Computed values

We ran r2SCAN on Ir3La2PdSn4 (P-4m2) and found that its shortest Ir–Sn bond length is 2.58 Å, its shortest Pd–Sn bond length is 2.65 Å and its shortest La–Ir bond length is 3.46 Å.
When RbZn2(BO3)Cl2 (R32) is calculated with r2SCAN (remark: signs depend on the cell's orientation), the bare electronic contribution to r11 is 0.42 pm/V and the bare electronic contribution to r41 is 0.00 pm/V.
When O24P6Sn4Sr (R-3) is calculated with r2SCAN, the 5s-projected electron count per Sn site in the occupied bands is 0.6, the centre of gravity of the occupied Sn 5s states with respect to the top of the valence band is -8.11 eV, the 5p-projected electron count per Sn site in the occupied bands is 0.9, the centre of gravity of the occupied Sn 5p states with respect to the top of the valence band is -5.51 eV, the 3p-projected electron count per P site in the occupied bands is 1.0 and the centre of gravity of the occupied P 3p states with respect to the top of the valence band is -4.89 eV.
When AlBa3ClSe4 (Pnma) is calculated with r2SCAN+rVV10, the absolute value of the nuclear quadrupole coupling constant of chlorine is 4.94 MHz and the highest pure quadrupole resonance frequency of chlorine is 2.77 MHz.